Simulation summary

Compound, Space group, Functional, Result
Ti5Te4, "I4/m, no. 87", r2SCAN, 16 component of the elastic stiffness tensor in Voigt notation -2.1 GPa
Ir4VTa3, "P2/m, no. 10", r2SCAN, 11 component of the elastic stiffness tensor in Voigt notation 489 GPa; 12 component of the elastic stiffness tensor in Voigt notation 190 GPa; 13 component of the elastic stiffness tensor in Voigt notation 215 GPa; 22 component of the elastic stiffness tensor in Voigt notation 483 GPa; 23 component of the elastic stiffness tensor in Voigt notation 169 GPa; 33 component of the elastic stiffness tensor in Voigt notation 498 GPa
ZrInAgTe3, "P21/m, no. 11", r²SCAN+rVV10, 44 component of the elastic stiffness tensor in Voigt notation 21.0 GPa; 55 component of the elastic stiffness tensor in Voigt notation 15.7 GPa; 66 component of the elastic stiffness tensor in Voigt notation 31.1 GPa; 15 component of the elastic stiffness tensor in Voigt notation -1.6 GPa; 25 component of the elastic stiffness tensor in Voigt notation 2.3 GPa; 35 component of the elastic stiffness tensor in Voigt notation 8.3 GPa
W2YbLiO8, "P2/c, no. 13", r2SCAN, 44 component of the elastic stiffness tensor in Voigt notation 33.0 GPa; 55 component of the elastic stiffness tensor in Voigt notation 47.2 GPa; 66 component of the elastic stiffness tensor in Voigt notation 59.9 GPa; 15 component of the elastic stiffness tensor in Voigt notation -9.5 GPa; 25 component of the elastic stiffness tensor in Voigt notation 22.0 GPa; 35 component of the elastic stiffness tensor in Voigt notation -4.5 GPa
PtNi3Y4, "Pmm2, no. 25", r2SCAN, 11 component of the elastic stiffness tensor in Voigt notation 107 GPa; 12 component of the elastic stiffness tensor in Voigt notation 84.2 GPa; 13 component of the elastic stiffness tensor in Voigt notation 58.0 GPa; 22 component of the elastic stiffness tensor in Voigt notation 111 GPa; 23 component of the elastic stiffness tensor in Voigt notation 87.9 GPa; 33 component of the elastic stiffness tensor in Voigt notation 109 GPa
GaCd2CuSe4, "I-42m, no. 121", r²SCAN+rVV10 and r²SCAN, 11 component of the elastic stiffness tensor in Voigt notation 76.5 GPa; 12 component of the elastic stiffness tensor in Voigt notation 52.6 GPa; 13 component of the elastic stiffness tensor in Voigt notation 54.6 GPa; 33 component of the elastic stiffness tensor in Voigt notation 83.0 GPa; 44 component of the elastic stiffness tensor in Voigt notation 27.1 GPa; 66 component of the elastic stiffness tensor in Voigt notation 30.7 GPa
Ru2NiZrB, "P4/mmm, no. 123", r2SCAN, 11 component of the elastic stiffness tensor in Voigt notation 455 GPa; 12 component of the elastic stiffness tensor in Voigt notation 136 GPa; 13 component of the elastic stiffness tensor in Voigt notation 123 GPa; 33 component of the elastic stiffness tensor in Voigt notation 424 GPa; 44 component of the elastic stiffness tensor in Voigt notation 90.3 GPa; 66 component of the elastic stiffness tensor in Voigt notation 114 GPa
La3Mg3Ga8, Immm, r2SCAN, 11 component of the elastic stiffness tensor in Voigt notation 129 GPa; 12 component of the elastic stiffness tensor in Voigt notation 51.4 GPa; 13 component of the elastic stiffness tensor in Voigt notation 40.5 GPa; 22 component of the elastic stiffness tensor in Voigt notation 94.4 GPa; 23 component of the elastic stiffness tensor in Voigt notation 45.6 GPa; 33 component of the elastic stiffness tensor in Voigt notation 96.6 GPa